DFT results

Al<sub>4</sub>PtNiIr<sub>4</sub>Mn<sub>2</sub>Hf<sub>4</sub> [I-42m, tetragonal] was studied in PBEsol, where its unit cell volume (Z = 2) equals 474.2 Å³.
In<sub>3</sub>AlGaBAs<sub>6</sub> [Cm, monoclinic] was studied in PET-OMat-S+D3(BJ) (machine-learned potential), where its unit cell volume (24 atoms) equals 569.6 Å³.
Within PET-OMat-S (machine-learned potential), CrB<sub>2</sub> (chromium diboride) [R-3m, rhombohedral] is found to have a unit cell volume (hexagonal axes, Z = 6) of 141.4 Å³.
Within r2SCAN+rVV10, NpCdTl<sub>2</sub>S<sub>4</sub> [P2/m, monoclinic] is found to have a volume of the conventional unit cell (Z = 1) of 201.0 Å³ and a volume per atom of 25.12 Å³.
Within r2SCAN, BaPbO<sub>3</sub> (barium metaplumbate) [Imma, orthorhombic] is found to have a volume of the unit cell (20 atoms) of 315.8 Å³ and a volume per atom of 15.79 Å³.
Within PBEsol, Al2BP3 [I-4m2] is found to have a unit cell volume (12 atoms) of 206.8 Å³ and a volume per atom of 17.23 Å³.
KBH4 [P42/nmc] was studied in PBEsol, where its volume of the conventional unit cell equals 140.2 Å³ and its number of formula units Z equals 2.
Within MACE-MPA-0+D3(BJ) (machine-learned potential), PbGePAs [R3m, rhombohedral] is found to have a unit-cell volume (hexagonal axes, Z = 3) of 346.2 Å³ and a volume per atom of 28.85 Å³.
Within PBEsol, Zr<sub>3</sub>CdO [Cmcm, orthorhombic] is found to have a volume of the conventional unit cell of 354.5 Å³, a number of formula units Z of 4 and a volume per atom of 17.72 Å³.
H2O [Cmc21] was studied in PBE, where its unit cell volume equals 245.8 Å³ and its number of formula units Z equals 8.
WZrN<sub>2</sub> [P4/mmm, tetragonal] was studied in MACE-MPA-0 (machine-learned potential), where its volume of the unit cell (Z = 1) equals 45.17 Å³.
MoHfN<sub>2</sub> [P-6m2, hexagonal] was studied in PBEsol, where its conventional cell volume equals 42.28 Å³, its number of formula units Z equals 1 and its volume per atom equals 10.57 Å³.
GaPdAg<sub>3</sub>O<sub>4</sub> [P-3m1, trigonal] was studied in r2SCAN, where its volume of the unit cell (Z = 2) equals 237.8 Å³ and its volume per atom equals 13.21 Å³.
Within PET-MAD-S 1.6 (machine-learned potential), WLa<sub>4</sub>As<sub>2</sub>Te [P2/m, monoclinic] is found to have a unit cell volume (Z = 1) of 242.2 Å³.
Within r2SCAN, AlMnBa<sub>2</sub>N<sub>3</sub> [P2<sub>1</sub>, monoclinic] is found to have a cell volume (14 atoms) of 242.3 Å³ and a volume per atom of 17.31 Å³.
Al<sub>2</sub>NP [R3m, rhombohedral] was studied in PBEsol, where its unit cell volume (hexagonal axes) equals 179.3 Å³ and its number of formula units Z equals 3.
Within PET-OMat-S (machine-learned potential), CoPtTi<sub>2</sub> [P4/mmm, tetragonal] is found to have a unit cell volume (Z = 1) of 58.38 Å³ and a volume per atom of 14.60 Å³.
Within PBEsol, Ni<sub>2</sub>Ir<sub>2</sub>GeSi<sub>3</sub> [Pm, monoclinic] is found to have a conventional cell volume of 108.2 Å³ and a number of formula units Z of 1.
rocksalt hafnium nitride [Fm-3m, cubic] was studied in optB88-vdW, where its unit cell volume equals 93.68 Å³ and its number of formula units Z equals 4.
Within SOGGA11, Ga<sub>6</sub>Co<sub>3</sub>Ru<sub>2</sub>Fe [C2/m, monoclinic] is found to have a unit cell volume of 313.5 Å³, a number of atoms in the cell of 24 and a volume per atom of 13.06 Å³.
Rh3Cu6InSn2 [C2/m] was studied in GAM, where its unit-cell volume (Z = 2) equals 360.2 Å³.
RbCaSbBr6 [P312] was studied in r2SCAN+rVV10, where its unit cell volume (Z = 1) equals 337.1 Å³.
Within r2SCAN+D3(BJ), ScAsSe<sub>2</sub>Te [R3m, rhombohedral] is found to have a conventional cell volume (hexagonal axes, 15 atoms) of 371.7 Å³.
Within PBEsol, Al<sub>3</sub>PAsSb [C222<sub>1</sub>, orthorhombic] is found to have a cell volume (Z = 4) of 572.5 Å³.